Calculated properties

Compound	Space group	Functional	Energy above the hull (EAH) [meV/atom]	Crystal binding energy relative to isolated atoms [eV per atom]	D(E_F) [per eV per atom]	γ_band [mJ/(mol K²)]	Density [g/cm³]
La2PdAg2	Amm2	r²SCAN	53	4.00	0.60	7.05	7.88
Ag4InGa2	P1	r²SCAN	61	2.77	0.27	4.41	8.91